First-principles data

r2SCAN gives uranyl molybdate (P21/c, monoclinic) a conduction-band effective mass of 30.00 m₀.
r2SCAN+rVV10 gives FePt(001) deposited on TiC(100) an interface separation energy of 3.52 J/m^2, a smallest cross-interface atomic separation of 2.00 Å and a contact potential difference (CPD) of -0.09 eV.
r2SCAN predicts that TaV2Co5 (I4/mmm) has an enthalpy of formation of -0.1 eV/atom.
r2SCAN predicts that AgMnPd4 (P4/mmm, tetragonal) has an enthalpy of formation of -0.3 eV/atom.
PBEsol+DMFT gives CaNi4Si6 (I-42m) a calculated bandgap energy of 0.0 eV.
LAK predicts that GeSiW (F222, orthorhombic) has a calculated bandgap energy of 0.0 eV.
r2SCAN+rVV10 gives AgAs3Sn2 (Cc, monoclinic) a stiffness matrix element C46 of -6.9 GPa.
r2SCAN predicts that AsCu2P3Si2 (C2, monoclinic) has a bulk elastic modulus of 95 GPa.